formula & symmetry & theory & result \\
\hline
Cu2InAlSe4 & I-42m & DFT-LDA & conventional cell volume 352.6 Å³; number of atoms in the cell 16 \\
Y3Sc3FeSb2 & Amm2 & vdW-DF-C09 & conventional cell volume 423.3 Å³; number of atoms in the cell 18; volume per atom 23.52 Å³ \\
Rb2AuH & Cmcm & r2SCAN+rVV10 & conventional cell volume (16 atoms) 509.8 Å³; volume per atom 31.86 Å³ \\
Ni2STe & P-4m2 & r²SCAN & conventional cell volume (4 atoms) 74.13 Å³ \\
PdPtAl & P63/mmc & r²SCAN & conventional cell volume 87.06 Å³; number of atoms in the cell 6; volume per atom 14.51 Å³ \\
CoCuAs & F-43m & WC & conventional cell volume (Z = 4) 164.7 Å³; volume per atom 13.73 Å³ \\
GeSi3 & Cmme & HSE & conventional cell volume 351.0 Å³; number of atoms in the cell 16 \\
Li4Cd2As2S & P-3m1 & r2SCAN+rVV10 & conventional cell volume (Z = 1) 170.8 Å³ \\